Computed values

Crystal  Symmetry  Functional  Elastic shear modulus [GPa]  Tensile modulus [GPa]  Poisson's ratio  Theoretical density [g/cm³]  B [GPa]  A^U
PbLa$_{3}$VO$_{8}$  Cmcm, orthorhombic  DFT-r2SCAN  36.1  96.4  0.33  6.38  95.6  1.2
ordered ZrTe$_{0.5}$S$_{1.5}$  C2/m, monoclinic  r2SCAN+rVV10  19.9  48.6  0.22  4.41  20.8  5.7
Mn2Co2NiPtGa2  P-4m2  DFT-r2SCAN  84.4  219  0.30  10.2  179  1.4
Ag$_{2}$In$_{2}$Bi  P4/mbm, tetragonal  DFT-r2SCAN  9.5  27.2  0.42  9.28  57.3  1.0